We ran PBEsol+DMFT on the (110) face of Ru4CoAl5 in P4/mmm (4.2-Å-thick slab) and found that its Sommerfeld coefficient is 52.35 mJ/(mol K²). When PtPdAgGa in P4mm is calculated with PBEsol+DMFT, the Sommerfeld coefficient is 2.512 mJ/(mol K²). When Cu2CdS4 in I4_1/a is calculated with PBEsol+DMFT, the Sommerfeld coefficient is 2.975 mJ/(mol K²). We ran PBEsol+DMFT on SrNi4Ga2 in I4/mcm and found that its Sommerfeld coefficient is 20.636 mJ/(mol K²). We ran PBEsol+DMFT on Sc7Fe2Te2 in Imm2 and found that its Sommerfeld coefficient is 36.19 mJ/(mol K²). We ran PBEsol+DMFT on Co2AlGe in Fm-3m and found that its Sommerfeld coefficient is 25.116 mJ/(mol K²). When Hf2NbVN4 in Cm is calculated with PBEsol+DMFT, the Sommerfeld coefficient is 7.616 mJ/(mol K²). We ran PBEsol+DMFT on Ni2CrS4 in I-42m and found that its Sommerfeld coefficient is 18.361 mJ/(mol K²). We ran PBEsol+DMFT on Ti2PtAl3 in Cmmm (under +3% shear between [100] and [010]) and found that its Sommerfeld coefficient is 12.864 mJ/(mol K²). When Sr2FeCoN4 in Cmc2_1 is calculated with PBEsol+DMFT, the Sommerfeld coefficient is 12.136 mJ/(mol K²). When Ir2CoNi in I-4m2 is calculated with PBEsol+DMFT, the Sommerfeld coefficient is 14.436 mJ/(mol K²). When CrIr3 in Pm-3m (uniaxial [111] strain of +3%, laterally clamped) is calculated with PBEsol+DMFT, the Sommerfeld coefficient is 20.296 mJ/(mol K²).